First-principles data

compound & space group & theory & result \\
\hline
YCo2BP & I4mm & r²SCAN & free-carrier plasma energy without interband screening 4.02 eV; smallest eigenvalue of the unscreened plasma frequency tensor 3.29 eV; lowest plasmon frequency 17.93 eV; opaque-surface solar absorptance α$_{sol}$ 47 %; visible light transmittance of a 10 nm film 28 %; hyperbolic spectral bandwidth Δ(ħω) 0.00 eV \\
PtTe5 & Cmmm & r²SCAN+rVV10 & free-carrier plasma energy without interband screening 5.96 eV; smallest eigenvalue of the unscreened plasma frequency tensor 0.90 eV; lowest plasmon frequency 6.15 eV; plasmonic FOM (−Re ε/Im ε) at 633 nm 0.34; opaque-surface solar absorptance α$_{sol}$ 28 %; visible light transmittance of a 10 nm film 18 % \\
Pt5InP & P4/mmm & r²SCAN & free-carrier plasma energy without interband screening 3.48 eV; smallest eigenvalue of the unscreened plasma frequency tensor 3.24 eV; lowest plasmon frequency 17.41 eV; opaque-surface solar absorptance α$_{sol}$ 41 %; visible light transmittance of a 10 nm film 16 %; hyperbolic spectral bandwidth Δ(ħω) 0.00 eV \\
Fe$_{2}$Gd$_{2}$I & P6$_{3}$/mmc & r²SCAN & free-carrier plasma energy without interband screening 2.52 eV; smallest eigenvalue of the unscreened plasma frequency tensor 1.01 eV; lowest plasmon frequency 14.37 eV; opaque-surface solar absorptance α$_{sol}$ 60 %; visible light transmittance of a 10 nm film 34 %; hyperbolic spectral bandwidth Δ(ħω) 0.18 eV \\
PtSn$_{2}$ & Pnnm & r²SCAN & free-carrier plasma energy without interband screening 6.19 eV; smallest eigenvalue of the unscreened plasma frequency tensor 5.83 eV; lowest plasmon frequency 14.31 eV; opaque-surface solar absorptance α$_{sol}$ 37 %; visible light transmittance of a 10 nm film 30 %; hyperbolic spectral bandwidth Δ(ħω) 0.00 eV \\
CrCuNi$_{6}$ & P4/mmm & r²SCAN & free-carrier plasma energy without interband screening 3.87 eV; smallest eigenvalue of the unscreened plasma frequency tensor 2.58 eV; lowest plasmon frequency 11.37 eV; plasmonic FOM (−Re ε/Im ε) at 633 nm 0.61; opaque-surface solar absorptance α$_{sol}$ 29 %; visible light transmittance of a 10 nm film 16 % \\
Nd$_{3}$Tl & Pm$\bar{3}$m & r²SCAN & free-carrier plasma energy without interband screening 3.10 eV; lowest plasmon frequency 10.72 eV; plasmonic FOM (−Re ε/Im ε) at 633 nm 0.40; opaque-surface solar absorptance α$_{sol}$ 40 %; visible light transmittance of a 10 nm film 26 %; mean imaginary dielectric constant ε₂ due to interband transitions at wavelengths of 800 to 2500 nm 38 \\
Al$_{5}$AuLaPt & Imm2 & r²SCAN & free-carrier plasma energy without interband screening 4.60 eV; smallest eigenvalue of the unscreened plasma frequency tensor 4.18 eV; lowest plasmon frequency 14.64 eV; opaque-surface solar absorptance α$_{sol}$ 41 %; visible light transmittance of a 10 nm film 16 %; hyperbolic spectral bandwidth Δ(ħω) 0.00 eV \\
Ir$_{3}$Si$_{2}$Sr & P6/mmm & r²SCAN & free-carrier plasma energy without interband screening 6.04 eV; smallest eigenvalue of the unscreened plasma frequency tensor 3.45 eV; lowest plasmon frequency 18.47 eV; plasmonic FOM (−Re ε/Im ε) at 633 nm 0.51; opaque-surface solar absorptance α$_{sol}$ 36 % \\
Cu$_{4}$Ge$_{4}$Zr$_{3}$ & Immm & r²SCAN & free-carrier plasma energy without interband screening 3.41 eV; smallest eigenvalue of the unscreened plasma frequency tensor 3.11 eV; lowest plasmon frequency 16.87 eV; opaque-surface solar absorptance α$_{sol}$ 48 %; visible light transmittance of a 10 nm film 20 %; hyperbolic spectral bandwidth Δ(ħω) 0.00 eV \\
Ga$_{5}$LaRh & P4/mmm & r²SCAN & free-carrier plasma energy without interband screening 5.02 eV; smallest eigenvalue of the unscreened plasma frequency tensor 4.19 eV; lowest plasmon frequency 13.71 eV; plasmonic FOM (−Re ε/Im ε) at 633 nm 0.11; opaque-surface solar absorptance α$_{sol}$ 38 %; visible light transmittance of a 10 nm film 19 % \\
AlBaGe$_{3}$ & Fmm2 & r²SCAN & free-carrier plasma energy without interband screening 5.67 eV; smallest eigenvalue of the unscreened plasma frequency tensor 1.61 eV; lowest plasmon frequency 12.57 eV; opaque-surface solar absorptance α$_{sol}$ 40 %; visible light transmittance of a 10 nm film 21 %; hyperbolic spectral bandwidth Δ(ħω) 0.88 eV \\